{"compound": "Zr4InAsN2", "space_group": "P-6m2, No. 187", "method": "DFT-r2SCAN", "position of the reflectivity dip [nm]": 490, "reflectance at the dip [%]": 49}
{"compound": "ScAu2Zn3", "space_group": "P6/mmm, No. 191", "method": "DFT-r2SCAN", "position of the reflectivity dip [nm]": 490, "reflectance at the dip [%]": 46}
{"compound": "CaAg4Al2", "space_group": "I4/mmm", "method": "DFT-r2SCAN", "position of the reflectivity dip [nm]": 530, "reflectance at the dip [%]": 60}
{"compound": "CaPtBi", "space_group": "Pnma", "method": "DFT-r2SCAN", "position of the reflectivity dip [nm]": 480, "reflectance at the dip [%]": 44}
{"compound": "ZrTa2", "space_group": "Fd-3m, No. 227", "method": "DFT-r2SCAN", "position of the reflectivity dip [nm]": 670, "reflectance at the dip [%]": 54}
{"compound": "NbAgZn6", "space_group": "P4/mmm, No. 123", "method": "DFT-r2SCAN", "position of the reflectivity dip [nm]": 670, "reflectance at the dip [%]": 50}
{"compound": "Sr3LaAl8", "space_group": "P3m1", "method": "DFT-r2SCAN", "position of the reflectivity dip [nm]": 390, "reflectance at the dip [%]": 55}
{"compound": "Tl4SeS2", "space_group": "Cmcm, No. 63", "method": "r2SCAN+rVV10", "position of the reflectivity dip [nm]": 500, "reflectance at the dip [%]": 30}
{"compound": "Sc5CoIn4", "space_group": "P4/mmm, No. 123", "method": "DFT-r2SCAN", "position of the reflectivity dip [nm]": 630, "reflectance at the dip [%]": 45}
{"compound": "ScNbCoRu", "space_group": "F-43m", "method": "DFT-r2SCAN", "position of the reflectivity dip [nm]": 740, "reflectance at the dip [%]": 51}
{"compound": "Ba2Ag3InSb4", "space_group": "P-4m2, No. 115", "method": "r2SCAN+rVV10", "position of the reflectivity dip [nm]": 670, "reflectance at the dip [%]": 41}
{"compound": "SrMg2Sn2", "space_group": "P4/nmm", "method": "DFT-r2SCAN", "position of the reflectivity dip [nm]": 450, "reflectance at the dip [%]": 49}
{"compound": "CuCr2Se4", "space_group": "Fd-3m, No. 227", "method": "DFT-r2SCAN", "position of the reflectivity dip [nm]": 420, "reflectance at the dip [%]": 32}
{"compound": "VMnAl", "space_group": "P4/nmm, No. 129", "method": "DFT-r2SCAN", "position of the reflectivity dip [nm]": 650, "reflectance at the dip [%]": 52}
{"compound": "ScMgPdIn", "space_group": "F-43m, No. 216", "method": "DFT-r2SCAN", "position of the reflectivity dip [nm]": 460, "reflectance at the dip [%]": 34}
{"compound": "AgIn2Se4", "space_group": "P-42m, No. 111", "method": "r2SCAN+rVV10", "position of the reflectivity dip [nm]": 690, "reflectance at the dip [%]": 11}
{"compound": "MnNiPtIn", "space_group": "F-43m, No. 216", "method": "DFT-r2SCAN", "position of the reflectivity dip [nm]": 610, "reflectance at the dip [%]": 45}
{"compound": "Ca2MgAg3Al4", "space_group": "P-4m2, No. 115", "method": "DFT-r2SCAN", "position of the reflectivity dip [nm]": 480, "reflectance at the dip [%]": 46}
{"compound": "Y3Zr3IrTe2", "space_group": "P-62m, No. 189", "method": "DFT-r2SCAN", "position of the reflectivity dip [nm]": 450, "reflectance at the dip [%]": 38}
{"compound": "ThZn4Ga3", "space_group": "P4/mmm, No. 123", "method": "DFT-r2SCAN", "position of the reflectivity dip [nm]": 690, "reflectance at the dip [%]": 53}
{"compound": "Sc2Cu4As5", "space_group": "I4/mmm", "method": "DFT-r2SCAN", "position of the reflectivity dip [nm]": 500, "reflectance at the dip [%]": 43}
{"compound": "Ta3Nb7", "space_group": "C2/m", "method": "DFT-r2SCAN", "position of the reflectivity dip [nm]": 580, "reflectance at the dip [%]": 48}
{"compound": "La4AgGa2", "space_group": "R-3m", "method": "DFT-r2SCAN", "position of the reflectivity dip [nm]": 520, "reflectance at the dip [%]": 52}
{"compound": "Sc4SbSe2S", "space_group": "P2/m, No. 10", "method": "DFT-r2SCAN", "position of the reflectivity dip [nm]": 510, "reflectance at the dip [%]": 27}